Simulation summary

Q: What does r2SCAN give for AlLaMgPt in C2/m?
A: The hull distance is 29 meV atom⁻¹, the atomisation energy per atom is 4.59 eV/atom, the electronic density of states at the Fermi level N(EF) is 0.57 per eV per atom, the bare Sommerfeld coefficient is 5.40 mJ/(mol K²), the density ρ is 7.15 g/cm^3 and the formation energy E_f calculated with spin–orbit coupling (SOC) is -0.851 eV/atom.

Task: estimate the r2SCAN result for CuRhZn4 in Cmcm.
Answer: hull distance 59 meV atom⁻¹, atomisation energy per atom 2.77 eV/atom, electronic density of states at the Fermi level N(EF) 0.36 per eV per atom, bare Sommerfeld coefficient 5.04 mJ/(mol K²) and density ρ 8.95 g/cm^3

Task: estimate the r2SCAN+rVV10 result for AuIrSr6 in C2/m.
Answer: hull distance 29 meV atom⁻¹, atomisation energy per atom 3.16 eV/atom, electronic density of states at the Fermi level N(EF) 0.67 per eV per atom, bare Sommerfeld coefficient 12.56 mJ/(mol K²), density ρ 4.42 g/cm^3 and formation energy E_f calculated with spin–orbit coupling (SOC) -0.259 eV/atom

Task: estimate the r2SCAN result for Ni7Y3Zn2 in R-3m.
Answer: hull distance 6 meV atom⁻¹, atomisation energy per atom 4.39 eV/atom, electronic density of states at the Fermi level N(EF) 0.49 per eV per atom, bare Sommerfeld coefficient 13.9 mJ/(mol K²) and density ρ 7.62 g/cm^3

Q: What does r2SCAN give for CuPd3Se6 in R3?
A: The hull distance is 69 meV atom⁻¹, the atomisation energy per atom is 3.38 eV/atom, the electronic density of states at the Fermi level N(EF) is 0.48 per eV per atom, the bare Sommerfeld coefficient is 11.4 mJ/(mol K²) and the density ρ is 7.10 g/cm^3.

Q: What does r2SCAN give for Ag3MgZn8 in P3m1?
A: The hull distance is 3 meV atom⁻¹, the atomisation energy per atom is 1.92 eV/atom, the electronic density of states at the Fermi level N(EF) is 0.20 per eV per atom, the bare Sommerfeld coefficient is 5.6 mJ/(mol K²) and the density ρ is 7.92 g/cm^3.

Task: estimate the r2SCAN+rVV10 result for AlBa2Cu in R3m.
Answer: hull distance 77 meV atom⁻¹, atomisation energy per atom 3.18 eV/atom, electronic density of states at the Fermi level N(EF) 0.66 per eV per atom, bare Sommerfeld coefficient 6.24 mJ/(mol K²) and density ρ 3.95 g/cm^3

Task: estimate the r2SCAN result for Fe3Ir4W in C2/m.
Answer: hull distance 88 meV atom⁻¹, atomisation energy per atom 6.48 eV/atom, electronic density of states at the Fermi level N(EF) 0.61 per eV per atom, bare Sommerfeld coefficient 11.60 mJ/(mol K²), density ρ 16.94 g/cm^3 and formation energy E_f calculated with spin–orbit coupling (SOC) -0.173 eV/atom

Task: estimate the r2SCAN+rVV10 result for Ti3OsSe8 in C2/m.
Answer: hull distance 81 meV atom⁻¹, atomisation energy per atom 4.72 eV/atom, electronic density of states at the Fermi level N(EF) 0.49 per eV per atom, bare Sommerfeld coefficient 13.9 mJ/(mol K²) and density ρ 6.24 g/cm^3

Q: What does r2SCAN give for Nb2Pd in P4/nmm?
A: The hull distance is 12 meV atom⁻¹, the atomisation energy per atom is 5.89 eV/atom, the electronic density of states at the Fermi level N(EF) is 0.76 per eV per atom, the bare Sommerfeld coefficient is 5.37 mJ/(mol K²) and the density ρ is 9.52 g/cm^3.

Task: estimate the r2SCAN result for FrPbTl in Cm.
Answer: hull distance 9 meV atom⁻¹, electronic density of states at the Fermi level N(EF) 0.40 per eV per atom, bare Sommerfeld coefficient 2.82 mJ/(mol K²), density ρ 7.58 g/cm^3 and formation energy E_f calculated with spin–orbit coupling (SOC) -0.273 eV/atom

Task: estimate the r2SCAN result for Ca2TiPt4Si3 in P-4m2.
Answer: hull distance 48 meV atom⁻¹, atomisation energy per atom 5.58 eV/atom, electronic density of states at the Fermi level N(EF) 0.65 per eV per atom, bare Sommerfeld coefficient 15.3 mJ/(mol K²), density ρ 9.32 g/cm^3 and formation energy E_f calculated with spin–orbit coupling (SOC) -1.018 eV/atom

Q: What does r2SCAN give for AlAs4Ca2Ni3 in P-4m2?
A: The hull distance is 101 meV atom⁻¹, the atomisation energy per atom is 4.01 eV/atom, the electronic density of states at the Fermi level N(EF) is 0.46 per eV per atom, the bare Sommerfeld coefficient is 10.8 mJ/(mol K²) and the density ρ is 5.74 g/cm^3.

Task: estimate the r2SCAN result for As2Ca2Pd in C2/m.
Answer: hull distance 53 meV atom⁻¹, atomisation energy per atom 3.90 eV/atom, electronic density of states at the Fermi level N(EF) 0.21 per eV per atom, bare Sommerfeld coefficient 2.50 mJ/(mol K²) and density ρ 5.00 g/cm^3

Task: estimate the r2SCAN result for Ca2GePt4Zn3 in P-4m2.
Answer: hull distance 50 meV atom⁻¹, atomisation energy per atom 4.29 eV/atom, electronic density of states at the Fermi level N(EF) 0.34 per eV per atom, bare Sommerfeld coefficient 8.0 mJ/(mol K²), density ρ 10.12 g/cm^3 and formation energy E_f calculated with spin–orbit coupling (SOC) -0.746 eV/atom

Q: What does r2SCAN give for Ti2WPd in P4/mmm?
A: The hull distance is 0.0 meV atom⁻¹, the atomisation energy per atom is 5.71 eV/atom, the electronic density of states at the Fermi level N(EF) is 0.63 per eV per atom, the bare Sommerfeld coefficient is 5.96 mJ/(mol K²), the density ρ is 10.2 g/cm^3 and the formation energy E_f calculated with spin–orbit coupling (SOC) is -0.341 eV/atom.